Computed values

According to r2SCAN+rVV10 shifted to the HSE06 gap, Cs2Np2VSe6 (space group No. 12) has a computed onset above band gap of 0.05 eV, an onset of direct absorption at 10 per μm of 1.98 eV, a direct absorption at 589 nm of 19 per μm and an efficiency of an ideal solar cell 0.5 μm thick by direct absorption of 31.0 %.
At the r2SCAN+rVV10 level, C16H12CoN2O6 (space group No. 14) shows an electrons per atom (filled shells, C 2p) of 2.5, a band centre from the valence band top (filled shells, C 2p) of -5.45 eV, an electrons per atom (filled shells, O 2p) of 4.8 and a band centre from the valence band top (filled shells, O 2p) of -5.09 eV.
According to HISS, ScBi2Se4 (space group No. 166) has a computed band gap of 0.00 eV.
According to DFT (r2SCAN), Zr4BeSiB6 (space group No. 187) has a volume of 11.3 Å³ per atom.
According to r2SCAN+rVV10, CuGaSe2(101)/Ba2BiSbO6(10-14) has a work of separation of 0.639 J/m², a shortest distance across of 1.82 Å and an interface dipole of 0.799 eV.
According to DFT (r2SCAN), Ba5Nb4O15 (space group No. 164) has an electronic permittivity by r2SCAN of 4.64.
At the DFT (r2SCAN) level, FeGeOSe (space group No. 29) shows a Curie Weiss temperature of -493 K.
According to r2SCAN+rVV10, Cs3Ac2NpSe6 (space group No. 12) has a net moment of 0.00 μB per atom.
According to DFT (r2SCAN), AlTi3N2 MAX phase has an interband ε2 (3 eV) of 10 and an interband ε2 (5 eV) of 9.7.
According to hybrid DFT (HSE06), KZnP (space group No. 194) has a computed smallest direct gap of 1.706 eV.
According to TM, RuNi3Si2 (space group No. 187) (remark: doubtful: it includes the strain energy of another functional's geometry) has an energy of formation of -0.48 eV per atom.
According to DFT (r2SCAN), In3AlP3As (space group No. 38) has an energy of formation of -0.43 eV per atom.
According to r2SCAN+rVV10, C9H14N2O6 (space group No. 4) has a hole mass (at 7° from the normal to the bc plane) of 1.8 m_e, a hole mass (along b) of 2.4 m_e and a hole mass (at 7° from c) of 18 m_e.
According to r2SCAN with HSE06 band edges, O vacancy in CuInW2O8 (space group C2/c) (site 8f at 0.13 0.32 0.1, in the growth that favours it most) (remark: further charges may be stable) has a formation energy with Fermi level at valence band top (charge +2) of 2.00 eV, a formation energy with Fermi level at valence band top (charge +1) of 2.59 eV and a formation energy with Fermi level at valence band top (charge 0) of 2.96 eV.
At the DFT (r2SCAN) level, In5Al (space group No. 8) shows an interband ε2 (0.5 eV) of 162, an interband ε2 (0.75 eV) of 109, an interband ε2 (1 eV) of 70, an interband ε2 (1.25 eV) of 47, an interband ε2 (1.5 eV) of 36 and an interband ε2 (2 eV) of 19.
At the DFT (r2SCAN) level, CaTiRh (space group No. 129) shows a shear modulus of 17.0 GPa, a Young's modulus of 46.5 GPa, a Poisson ratio of 0.37, a density of 4.74 g/cm³, a hydrostatic bulk modulus of 53.1 GPa and a universal anisotropy index of 1.3.